DFT results

## CuMgP4O12 [C2/c], calculated at 300 K
r²SCAN results
frequency ω at which the normalized cumulative κ_L of 100 nm grains reaches 50%: 66 cm^-1

## Sc5Pb3 on ZnO(000-1)
r²SCAN results
specific interface energy γ_i: -4.27 J m⁻²

## PtNi2Ag3O6 (010) surface [C2/m], 4.5 Å thick
PBEsol+DMFT results
max. long-lived d moment (PM state): 1.810 μ_B
largest instantaneous d-electron local moment: 1.869 μ_B

## ZrAgAu4 [F-43m]
PBEsol results
lowest zone-center optical phonon frequency (negative if imaginary): -41.00 cm^-1

## Pt3O4 [Pm-3n]
r²SCAN results
imaginary part of the interband dielectric function at 0.5 eV: 111
imaginary part of the interband dielectric function at 0.75 eV: 42
imaginary part of the interband dielectric function at 1 eV: 16
imaginary part of the interband dielectric function at 1.25 eV: 9.7
imaginary part of the interband dielectric function at 1.5 eV: 5.6
imaginary part of the interband dielectric function at 2 eV: 3.3

## FeSnF4 [P-1]
r2SCAN+U results
net spin moment: 0.00 μ_B/atom

## Cu13Mg6Co3RhSb3O26 [C2]
r2SCAN+U results
net spin moment: 0.00 μ_B/atom

## Nd4FeOS6 [P63mc]
r²SCAN results
Nd 5d electron count per atom (filled states): 1.5
band center ε_5d − E_VBM of occupied Nd states: -3.25 eV
Fe 3d electron count per atom (filled states): 6.3
band center ε_3d − E_VBM of occupied Fe states: -3.12 eV
O 2p electron count per atom (filled states): 4.8
band center ε_2p − E_VBM of occupied O states: -4.04 eV

## ErV2Al20 [Fd-3m]
r²SCAN results
enthalpy of formation: -0.21 eV per atom

## Sr2VO4Cl [Pbcm], calculated at 300 K
r²SCAN results
frequency ω at which the normalized cumulative κ_L of 100 nm grains reaches 50%: 64 cm^-1
frequency ω at which the normalized cumulative κ_L of 100 nm grains reaches 90%: 209 cm^-1

## Ac3Pt4Si2 [C2/m]
r²SCAN results
Ac 6d projected DOS at the Fermi level (states/eV per Ac atom): 0.53
Ac 5f projected DOS at the Fermi level (states/eV per Ac atom): 0.11
Pt 5d projected DOS at the Fermi level (states/eV per Pt atom): 0.25
Si 3p projected DOS at the Fermi level (states/eV per Si atom): 0.65

## L12 Pt3Ni [Pm-3m], +4.5% shear strain between [110] and [001]
MEAM (force field) results
strain-induced change in total energy: 7.750 meV atom⁻¹
shear stress τ: 3.923 GPa

## CuAl2-type Ta2Ni [I4/mcm], +1% biaxial strain in the (100) plane
PBEsol+DMFT results
max. long-lived d moment (PM state): 0.054 μ_B
largest instantaneous d-electron local moment: 1.084 μ_B
quasiparticle mass renormalisation: 1.052

## TaN-terminated ε-TaN-structured TaN (0001)/TiN (001) interface
r2SCAN+rVV10 results
ideal work of separation: 2.09 J m⁻²
work of adhesion (limited to the metal's work of cohesion): 2.09 J m⁻²
contact angle: 79.9 degrees
equilibrium interfacial distance d_0: 2.09 Å

## Mn2FeMoO6 [P1]
r2SCAN+U results
mean atomic volume: 11.2 Å³ per atom

## LaNi2Ga2 [P4/nmm]
r²SCAN results
reflectivity (450 nm): 47 %
reflectivity (550 nm): 57 %
reflectivity (633 nm): 61 %
reflectivity (650 nm): 61 %

## a-Zn0.53Sn0.39Ga0.08O1.43
r2SCAN+rVV10 results
remark: a learned potential made the glass
high-frequency dielectric constant ε_∞: 4.19
ε_s: 15.8

## Cu3Cr2F17 [C2/m]
r2SCAN+U+rVV10 results
ρ: 4.06 g cm⁻³

## CsErS2 [R-3m]
WC results
net spin moment: 0.75 μ_B/atom

## InCrSbO6 [P42nm]
r2SCAN + SOC results
spin-only saturation magnetization μ₀M_s: 0.23 T

## L12 TiAl3 [Pm-3m]
PBEsol results
remark: doubtful: two programs disagree under PBEsol
electrical resistivity at 300 K: 11.0 uOhm cm
observed: TiAl3 (phase not stated): resistivity = 16.5 μΩ cm (fused sample)

## Ag2NiF6 [P42/mnm]
r2SCAN+U results
mean atoms-in-molecules (AIM) basin volume for Ag: 15.4 Å³
mean atoms-in-molecules (AIM) basin volume for Ni: 8.7 Å³
mean atoms-in-molecules (AIM) basin volume for F: 13.4 Å³

## Hf2CrCo3 [R-3m]
r²SCAN results
mean atomic volume: 14.2 Å³ per atom

## Pt8Al [I4/mmm]
OFR2 results
enthalpy of formation: -0.32 eV per atom

## α-quartz SiO2, Ge_{Si}-Ge_{Si} associate
r²SCAN results
complex binding energy (Ge_{Si}[0] + Ge_{Si}[0] → (Ge_{Si}-Ge_{Si})[0], energy cost of separating the pair): 0.02 eV

## NaLiBa2Cl6 [P21/c]
r2SCAN+rVV10 results
electric field gradient V_zz at Na: 0.52 ×10²¹ V/m²
(V_xx − V_yy)/V_zz at the Na site: 0.65
size of the Na NMR quadrupolar coupling C_Q: 1.31 MHz
highest ν_NQR(Na): 0.700 MHz
electric field gradient V_zz at Li: -0.069 ×10²¹ V/m²
(V_xx − V_yy)/V_zz at the Li site: 0.81

## AgCdInSe3 [Cm], calculated at 300 K
r2SCAN+rVV10 results
lattice thermal conductivity κ_L in the a direction: 0.64 W/mK
lattice thermal conductivity κ_l in the b direction: 1.1 W/mK
LTC along the c-axis: 0.67 W/mK

## AgH4F5 [I41/a]
r²SCAN results
hole effective mass along c: 14 m_0

## Y2In2Se5S [Cm]
r2SCAN+D3(BJ)-ATM results
mean atomic volume: 28.3 Å³ per atom

## Li4V5O10 [P1]
r2SCAN+U results
hole effective mass at 22° from [1−1−1]: 40 m_0

## Ga4Al5Sb9 [P3m1]
HSE06 with spin-orbit coupling results
HSE06 direct–fundamental gap difference including SOC: 0.00 eV
spin–orbit lowering of the HSE06 gap E_g: 0.24 eV

## amorphous Ta60Hf40 oxide
r2SCAN+rVV10 results
remark: a learned potential made the glass
mass density: 8.36 g cm⁻³